Calculated properties

With DFT-r2SCAN, we obtain for rhombohedral AgMg16Ba2 (#160) a minimum Mg–Ag interatomic distance of 2.88 Å, a closest Mg–Mg contact distance of 3.00 Å, a minimum Ba–Ag interatomic distance of 3.65 Å and a minimum Ba–Mg interatomic distance of 3.76 Å.

With r²SCAN+rVV10, we obtain for tetragonal ThNAt (#129) a DOS effective mass md* of the conduction band of 1.3 m₀, a Nc at room temperature of 3.5e+19 per cm³, a splitting between the lowest and second-lowest conduction bands of 0.37 eV, a mh of 0.75 m₀, a density-of-states mass md* for holes of 1.5 m₀ and a valence band effective density of states Nv at room temperature of 4.5e+19 per cm³.